compound; symmetry; case; theory; remark; result
Ca3Zn3Te2O12; Ia-3d; F on O's site; HSE06; further charges may be stable; "transition level (-1/+1) above Ev 3.35 eV; transition level (-1/+1) below Ec 0.88 eV"
AgBr6Na2Tl; R3; -; GAM; doubtful; directional harmonic mean hole mass ⟨1/mh*⟩⁻¹ 2.097 m0
SbSe2; C2/m; -; r2SCAN+rVV10; -; "pressure coefficient of the band gap dE_g/dP -77.0 meV/GPa; computed change in band gap per unit volumetric strain 1.74 eV; computed change in the smallest direct energy gap per unit volumetric strain 2.23 eV; bulk modulus of elasticity 22.7 GPa"
I2Se2Th; C2/m; -; r2SCAN+rVV10; -; volume 37.9 Å³ per atom
HfPd14Ti; P4/mmm; -; r2SCAN; -; DOS at EF with SOC 0.86 per eV per atom
Br7SeV3; Cm; -; r2SCAN+U+rVV10; -; "hull distance 57 meV/atom; crystallographic density Dx 4.59 g/cm³"
CsAg3Se2; C2/m; -; HSE06+SOC; -; "intrinsic conductivity per unit relaxation time (σ/τ) along the best-conducting principal axis at T = 600 K 0.00071 ×10¹⁸ per Ω m s; intrinsic conductivity per unit relaxation time (σ/τ) along the best-conducting principal axis at T = 900 K 0.024 ×10¹⁸ per Ω m s; undoped σ/τ along the second-best conducting axis at 600 K 0.00049 ×10¹⁸ per Ω m s; undoped σ/τ along the second-best conducting axis at 900 K 0.019 ×10¹⁸ per Ω m s; undoped conductivity-to-relaxation-time ratio in the third most conductive principal direction at 600 K 0.00044 ×10¹⁸ per Ω m s; undoped conductivity-to-relaxation-time ratio in the third most conductive principal direction at 900 K 0.016 ×10¹⁸ per Ω m s"
O5Ta2; C2; free holes; HSE06+SOC; -; "300 K Seebeck coefficient when doped to 1e+18 carriers per cubic centimeter 567 uV/K; 300 K Seebeck coefficient when doped to 1e+19 carriers per cubic centimeter 371 uV/K; 300 K Seebeck coefficient when doped to 1e+20 carriers per cubic centimeter 192 uV/K; 300 K Seebeck coefficient when doped to 1e+21 carriers per cubic centimeter 87 uV/K"